| crystal | space group | theory | optical absorption per unit volume of a small spherical particle in water between 400 and 700 nm [μm²/μm³] | optical absorption per unit volume of a small spherical particle in water between 700 and 1350 nm [μm²/μm³] |
|---|---|---|---|---|
| Ni8Si2As | C2/m, No. 12 | r²SCAN | 20 | 5.5 |